First-principles data

formula & symmetry & case & theory & lowest optical phonon frequency at Γ (imaginary shown as negative) [cm-1] \\
\hline
Co$_3$CrV$_4$ & P4/mmm & - & PET-OMat-S (machine-learned potential) & 86.76 \\
SnCdPb$_2$Te$_4$ & R3m & ε_[0001] = +2%, uniaxial & LDA & 35.92 \\